- Ba2AlTaO6 (Fm-3m): DFT-r2SCAN net magnetic moment 0.00 μB per atom